DFT results

PdPtSi2S6 (Cm)
functional: r2SCAN+rVV10
V/N: 21 Å³ per atom